{"compound": "CaW2Al4", "space_group": "I4/mmm", "method": "r²SCAN", "field gradient Vzz (Al) [×10²¹ V/m²]": -3.23, "field gradient's asymmetry (Al)": 0.49, "quadrupole coupling size (Al) [MHz]": 11.4, "highest NQR line (Al) [MHz]": 3.29}
{"compound": "cubic Al1 Cu4", "space_group": "No. 198", "method": "r²SCAN", "field gradient Vzz (Al) [×10²¹ V/m²]": 0.46, "field gradient's asymmetry (Al)": 0.00, "quadrupole coupling size (Al) [MHz]": 1.62, "highest NQR line (Al) [MHz]": 0.485}
{"compound": "orthorhombic Cu1 P1 Y2", "space_group": "No. 38", "method": "r²SCAN", "field gradient Vzz (Cu) [×10²¹ V/m²]": -2.52, "field gradient's asymmetry (Cu)": 0.41, "quadrupole coupling size (Cu) [MHz]": 13.4, "highest NQR line (Cu) [MHz]": 6.89, "field gradient Vzz (P) [×10²¹ V/m²]": -2.45, "field gradient's asymmetry (P)": 0.06}
{"compound": "YCo2CP", "space_group": "Cmcm", "method": "r²SCAN", "field gradient Vzz (C) [×10²¹ V/m²]": -2.38, "field gradient's asymmetry (C)": 0.68, "field gradient Vzz (P) [×10²¹ V/m²]": -0.39, "field gradient's asymmetry (P)": 0.58}